When GaGeO2 (R3m, rhombohedral) is calculated with r²SCAN with the coupling to phonons, the r2SCAN electronic specific heat coefficient γ, including any spin-orbit correction is 1.65 mJ/(mol K²).
We ran r²SCAN with the coupling to phonons on YTcRu (Cmcm) and found that its r2SCAN electronic specific heat coefficient γ, including any spin-orbit correction is 8.61 mJ/(mol K²).
When La4Ir3Ge (Pmm2, orthorhombic) is calculated with Eliashberg theory (on r²SCAN's linear response, with PBEsol's spin-orbit correction), the r2SCAN electronic specific heat coefficient γ, including any spin-orbit correction is 14.76 mJ/(mol K²), the superconducting transition temperature from anisotropic Eliashberg theory in r2SCAN, including any correction for spin-orbit coupling is 0.6 K, the electron-phonon coupling constant is 0.50, the superconducting transition temperature from isotropic Eliashberg theory is 0.6 K, the clean-limit λ_L (r2SCAN, SOC-corrected where applicable) is 86 nm and the ξ_0 (clean limit, r2SCAN + any SOC correction) is 592 nm.
We ran r²SCAN with the coupling to phonons on Pd5Ge2 (C2/c, monoclinic) and found that its r2SCAN electronic specific heat coefficient γ, including any spin-orbit correction is 7.41 mJ/(mol K²).
We ran Eliashberg theory (on r²SCAN's linear response, with PBEsol's spin-orbit correction) on ScPtIn (P-62m) and found that its r2SCAN electronic specific heat coefficient γ, including any spin-orbit correction is 8.54 mJ/(mol K²), its superconducting transition temperature from anisotropic Eliashberg theory in r2SCAN, including any correction for spin-orbit coupling is 2.8 K, its electron-phonon coupling constant is 0.64, its superconducting transition temperature from isotropic Eliashberg theory is 2.2 K, its r2SCAN Fermi-surface spread of the superconducting gap Δ_k, including any spin-orbit correction is 71 % and its London penetration depth λ_L in the clean limit is 75 nm.
We ran Eliashberg theory (on r²SCAN's linear response, with PBEsol's spin-orbit correction) on CaOsSi2 (P21/m, monoclinic) and found that its r2SCAN electronic specific heat coefficient γ, including any spin-orbit correction is 5.48 mJ/(mol K²), its superconducting transition temperature from anisotropic Eliashberg theory in r2SCAN, including any correction for spin-orbit coupling is 0.7 K, its electron-phonon coupling constant is 0.44, its superconducting transition temperature from isotropic Eliashberg theory is 0.6 K, its clean-limit λ_L (r2SCAN, SOC-corrected where applicable) is 63 nm and its ξ_0 (clean limit, r2SCAN + any SOC correction) is 792 nm.
When Li10BaMg2 (Fmmm, orthorhombic) is calculated with r²SCAN with the coupling to phonons, the r2SCAN electronic specific heat coefficient γ, including any spin-orbit correction is 22.00 mJ/(mol K²).
When WB4 (P63/mmc, hexagonal) is calculated with Eliashberg theory (on r²SCAN's linear response, with PBEsol's spin-orbit correction), the r2SCAN electronic specific heat coefficient γ, including any spin-orbit correction is 1.35 mJ/(mol K²), the superconducting transition temperature from anisotropic Eliashberg theory in r2SCAN, including any correction for spin-orbit coupling is 0.0 K, the electron-phonon coupling constant is 0.20, the superconducting transition temperature from isotropic Eliashberg theory is 0.0 K, the λ⟨ω²⟩ (r2SCAN, with any SOC correction) is 877 meV² and the logarithmic average phonon frequency ω_log in r2SCAN, including any spin-orbit correction is 46.4 meV.
When Sc8O5N (P4/mmm, tetragonal) (spin-orbit: if heavy) is calculated with r²SCAN with the coupling to phonons, the r2SCAN electronic specific heat coefficient γ, including any spin-orbit correction is 32.24 mJ/(mol K²).
When SrPd (Pm-3m, cubic) (spin-orbit: if heavy) is calculated with r²SCAN with the coupling to phonons, the r2SCAN electronic specific heat coefficient γ, including any spin-orbit correction is 1.57 mJ/(mol K²).
We ran r²SCAN with the coupling to phonons on YZr2N3 (P4/nmm) (spin-orbit: if heavy) and found that its r2SCAN electronic specific heat coefficient γ, including any spin-orbit correction is 6.49 mJ/(mol K²).
We ran Eliashberg theory (on r²SCAN's linear response, with PBEsol's spin-orbit correction) on W2N (P63/mmc, hexagonal) and found that its r2SCAN electronic specific heat coefficient γ, including any spin-orbit correction is 4.74 mJ/(mol K²), its anisotropic Eliashberg T_c is 1.6 K, its electron-phonon coupling constant is 0.49, its r2SCAN-based isotropic Migdal–Eliashberg critical temperature corrected for spin-orbit interaction where applicable is 1.4 K, its superconducting gap anisotropy on the Fermi surface is 59 % and its clean-limit λ_L (r2SCAN, SOC-corrected where applicable) is 50 nm.
We ran r²SCAN with the coupling to phonons on Mo4TcSiB2 (I4/mcm) (spin-orbit: if heavy) and found that its r2SCAN electronic specific heat coefficient γ, including any spin-orbit correction is 27.00 mJ/(mol K²).
When La4ThBi5 (I4/m, tetragonal) is calculated with Eliashberg theory (on r²SCAN's linear response, with PBEsol's spin-orbit correction), the r2SCAN electronic specific heat coefficient γ, including any spin-orbit correction is 9.35 mJ/(mol K²), the superconducting transition temperature from anisotropic Eliashberg theory in r2SCAN, including any correction for spin-orbit coupling is 0.0 K, the electron-phonon coupling constant is 0.17, the superconducting transition temperature from isotropic Eliashberg theory is 0.0 K, the λ⟨ω²⟩ (r2SCAN, with any SOC correction) is 24 meV² and the logarithmic average phonon frequency ω_log in r2SCAN, including any spin-orbit correction is 10.9 meV.